DFT results

Compound & Symmetry & Case & Method & Energy gap of the paramagnetic phase in the DMFT optical-response calculation [eV] & Reflectivity at 555 nm (DMFT) [%] & Absorption coefficient at a wavelength of 555 nm from dynamical mean-field theory [per μm] & DMFT optical conductivity integrated up to 0.5 eV, normalized to the band-structure value [%] & Fraction of incident solar energy absorbed by the flat metal surface in DMFT [%] & DMFT-calculated visible light transmission (VLT) through a 10 nm metal layer [%] \\
\hline
Sc2Co3Si5 & C2/c & double counting: fixed, kelvin: 600, wavelength: 555 & r2SCAN+DMFT at 600 K with a fixed double counting & 0.0 & 47 & 57.3 & 99 & 49 & 25 \\